HoFe4Al8 in I4/mmm | PBE | unit cell volume (Z = 2): 378.6 Å³
Cd4Sb2Se in I4/mmm | BEEF-vdW | cell volume (Z = 2): 443.0 Å³
MgNi4Zn3 in P4/mmm | HSE06 | cell volume (8 atoms): 97.54 Å³
Tl2Hg3Te4 in C2/c | BEEF-vdW | unit cell volume: 1345 Å³ | number of atoms in the cell: 36
LaMnRuP2 in C2 | r2SCAN | unit cell volume (Z = 6): 506.0 Å³ | volume per atom: 16.87 Å³
AcPtSi in I41md | r2SCAN | conventional cell volume: 285.2 Å³ | number of atoms in the cell: 12 | volume per atom: 23.77 Å³
Nb3Pd in Pm-3n | rSCAN | unit cell volume: 138.0 Å³ | number of atoms in the cell: 8 | volume per atom: 17.25 Å³
Cs2CdGe3Se8 in P212121 | optB88-vdW | unit cell volume: 1763 Å³ | number of atoms in the cell: 56
BaZnPbSb in I4/mmm | r2SCAN+rVV10 | conventional cell volume: 495.5 Å³ | number of atoms in the cell: 16
MgFeAlO4 in Imma | optPBE-vdW (remark: not the ground state) | unit-cell volume (28 atoms): 285.6 Å³
La2Co2Si2C in C2/m | r2SCAN | volume of the unit cell (Z = 2): 248.2 Å³
LiInBr2 in Pnma | r2SCAN+rVV10 | cell volume V (16 atoms): 434.6 Å³ | volume per atom: 27.16 Å³